According to r2SCAN, BeSiAsP [Cc] has a Be phonon band center of 500 cm^-1, a Si phonon band center of 361 cm^-1, an As phonon band center of 189 cm^-1 and a P phonon band center of 318 cm^-1.
According to r2SCAN, ilmenite-type CuVO3 [R-3] has a 300 K volume of 10.03 Å³ per atom, a mass density at room temperature of 5.38 g/cc and a static bulk modulus of 163 GPa.
At the r2SCAN+rVV10 level, K5PaSe5 [C2/m] shows an effective mass of holes in the b direction of 2.6 m₀, an effective mass of holes at 26° to the ab-plane normal of 8.7 m₀ and an effective hole mass mh parallel to [10−1] of 13 m₀.
At the r2SCAN + SOC level, conduction electrons in InGeSe [R-3m] (remark: The undoped crystal's own electrons and holes change the coefficient by 10 μV/K or more up to 10¹⁸ per cm³ at 900 K, and the second set's often at heavier doping and lower temperature too. Those values hang on the gap, and on giving electrons and holes the same relaxation time. r2SCAN usually makes a gap too narrow. HSE06 gives these bands a gap of 0.71 eV) shows a Seebeck coefficient at 900 K and a carrier concentration of 1e+18 cm⁻³ of -205 μV K⁻¹ and a Seebeck coefficient at 900 K and a carrier concentration of 1e+19 cm⁻³ of -151 μV K⁻¹.
According to r2SCAN+U, CsMnGaF6 [Imma] has an E_above_hull of 7 meV/atom and a theoretical density of 4.26 g/cc.
At the r2SCAN level, YbNiPtAs2 [P4/mmm] (SL with (m, n) = (2, 2)) (remark: doubtful) shows a formation enthalpy of -0.7 eV/atom.
At the r2SCAN + SOC level, La2S3 [C2/m] shows a VB spin splitting of 0.00 meV, a valence-band spin-splitting strength αv of 0.00 eV Å, a conduction-band spin splitting of 0.00 meV and a spin-splitting parameter α of the conduction band of 0.00 eV Å.
At the r2SCAN+rVV10 level, ordered Sr0.5Ca0.5Te [R-3m] shows a conduction-band density-of-states effective mass of 0.93 m₀, an effective density of states for electrons at room temperature of 2.3e+19 cm^-3, an E_CB2 − E_CB1 of 2.09 eV, a hole mass of 0.63 m₀, a hole DOS effective mass of 0.93 m₀ and a Nv at room temperature of 2.2e+19 cm^-3.
At the HSE06 level, a boron-for-oxygen substitution in alpha-Al2O3 [R-3c] (remark: further charges may be stable) shows a ZPL for capture of a valence-band hole (initial charge state +1) of 4.28 eV, a lattice relaxation energy for hole capture by the +1 charge state of 1.56 eV, a mean phonon energy ħω for hole capture at q = +1 of 93 meV, a lower bound on the HR factor for hole capture at charge +1 of 16.8, a ΔEb (classical, nonradiative hole capture, q = +1) of 1.19 eV and a peak emission energy Eem for hole capture at charge +1 (if radiative) of 2.72 eV.
At the r2SCAN+U level, NaUO2F2 [P21/c] shows a principal EFG component Vzz at the Na site of -0.41 ×10²¹ V/m², an electric field gradient asymmetry η at the sodium nucleus of 0.18, a size of the Na NMR quadrupolar coupling CQ of 1.03 MHz and a highest Na NQR frequency of 0.519 MHz.
According to PET-OMat-S (machine-learned potential), ordered CdS0.5Se0.5 [I41/amd] has a V/N of 22 Å³ per atom.
According to r2SCAN shifted to the HSE06 gap, CsCO2N5 [C2/c] has a direct absorption onset at α = 1 μm⁻¹ of 4.30 eV, a theoretical excess of the optical onset over the energy gap of 0.03 eV, a direct absorption onset at α = 10 μm⁻¹ of 4.35 eV, an α_dir(589 nm) of 0.00 per μm and a theoretical maximum power conversion efficiency of a 0.5 μm thick solar cell from direct absorption of 0.0 %.
At the r2SCAN+U level, V4O7 [P-1] shows a mean V Bader volume of 7.4 Å3 and a mean O Bader volume of 11.7 Å3.
According to Boltzmann equation in PET-MAD, on a structure that the potential relaxed and DFT didn't, BaCu2O4 [Fmmm] (temperature: 300) has a MLIP-BTE ⟨κ_lat⟩ at room temperature of 11.20 W m-1 K-1, a largest principal value of the lattice thermal conductivity tensor at room temperature (machine learning interatomic potential, phonon BTE) of 25.03 W m-1 K-1, a phonon thermal conductivity κph in the direction where it is lowest, from the Boltzmann equation with an ML potential at room temperature of 3.82 W m-1 K-1, a κL anisotropy (max/min) at room temperature from the phonon BTE with an ML potential of 6.55, a directionally averaged lattice thermal conductivity κL of the isotopically pure crystal at room temperature from the phonon BTE with an ML potential of 11.35 W m-1 K-1 and a phonon ⟨Γ/ω⟩ at room temperature (MLIP, BTE) of 1.67 %.
According to r2SCAN, MgCd2Zn2O5 [P1] (-3% (001) biaxial strain, out-of-plane dimension fixed) has a mean distance to the closest neighbouring atom of 1.970 angstrom, a min. Zn–1NN distance of 1.917 angstrom and a longest Zn–X distance (X = first-shell neighbor) of 1.957 angstrom.
According to HSE06, Mo3Rh2Pt [P4/mmm] (remark: without LO-TO splitting) has a highest phonon wavenumber at q = 0 (without LO–TO splitting) of 245 cm^-1.
According to r2SCAN+U, Ca7NiIr2O12 [R32] (temperature: 300 K) has a size of cubic forces relative to harmonic forces in per cent for classical thermal motion of 15, a % of heat-carrying phonon scattering from 4ph processes of 10 and a percent of lattice heat conduction due to interband phonon tunneling of 30.
At the PBEsol level, Pb2AsI [R3m] (remark: without LO-TO splitting) shows a highest phonon wavenumber at q = 0 (without LO–TO splitting) of 144 cm^-1.
At the r2SCAN+rVV10 level, RbPtUTe3 [Cmcm] shows a principal EFG component Vzz at the Rb site of 1.38 ×10²¹ V/m², a size of the Rb NMR quadrupolar coupling CQ of 4.47 MHz and a highest Rb NQR frequency of 2.24 MHz.
According to r2SCAN, Hf2Ti2Ru [R-3m] (keeping the Ti2Nb2Ru lattice) has an electronic DOS in a window of about ±0.2 eV centered on the Fermi energy of 0.849 states/eV per atom.
At the r2SCAN level, a (101)-oriented surface of high-temperature monoclinic BiPO4 (terminated by O over O and BiP) shows an outward relaxation of surface O atoms relative to the slab center of -0.32 angstrom.
According to r2SCAN, Y3Pd5Ag [P63/mcm] has a principal EFG component Vzz at the Y site of 3.61 ×10²¹ V/m², an electric field gradient asymmetry η at the yttrium nucleus of 0.60, a principal EFG component Vzz at the Ag site of -1.53 ×10²¹ V/m² and an electric field gradient asymmetry η at the silver nucleus of 0.00.
At the HSE06 level, cubic CdS(110) on top of AlGaAs2(112) [zincblende (110)], lattice match 2 (remark: not checked against measurements) shows a valence band offset Ev(CdS) − Ev(AlGaAs2) of -1.25 eV and a conduction band offset Ec(CdS) − Ec(AlGaAs2) of -0.90 eV.
According to r2SCAN, Zr3RhPt2Al3 [P-62m] has a real dielectric function ε1(633 nm) of 3.5 and an imaginary part of the dielectric function at 633 nm of 28.